{"formula": "Sr₂GaSn", "sg": "No. 12", "xc": "r²SCAN", "magnetic moment per formula unit [μB]": 0.00}
{"formula": "AgPtF6", "sg": "P-1", "xc": "r²SCAN", "magnetic moment per formula unit [μB]": 0.00}
{"formula": "Li₁₄Mn₂O₉", "sg": "No. 147", "xc": "r²SCAN", "remark": "another spin order may be lower", "magnetic moment per formula unit [μB]": 10.0}
{"formula": "La₆Ag₃N", "sg": "No. 14", "xc": "r²SCAN", "magnetic moment per formula unit [μB]": 1.56}